Computed values

r2SCAN+rVV10 run on monoclinic Cu₂PdSr₈ (C2/m) finished: mean Bader charge on strontium atoms = 0.70 e, mean Bader charge on palladium atoms = -2.29 e, mean Bader charge on copper atoms = -1.64 e
r2SCAN+rVV10 run on triclinic C₆H₆CoNO₃P (P1̄) finished: mean Bader charge on nitrogen atoms = -1.35 e, mean Bader charge on hydrogen atoms = 0.09 e, mean Bader charge on cobalt atoms = 1.37 e, mean Bader charge on carbon atoms = 0.06 e, mean Bader charge on phosphorus atoms = 3.66 e, mean Bader charge on oxygen atoms = -1.51 e
r2SCAN run on trigonal PtGdSbO₆ (P312) finished: mean Bader charge on gadolinium atoms = 2.29 e, mean Bader charge on platinum atoms = 1.64 e, mean Bader charge on antimony atoms = 3.02 e, mean Bader charge on oxygen atoms = -1.16 e
r2SCAN+rVV10 run on CuH10C10P2O2I (C2) finished: mean Bader charge on copper atoms = 0.35 e, mean Bader charge on hydrogen atoms = 0.18 e, mean Bader charge on carbon atoms = -0.20 e, mean Bader charge on phosphorus atoms = 1.38 e, mean Bader charge on oxygen atoms = -1.17 e, mean Bader charge on iodine atoms = -0.50 e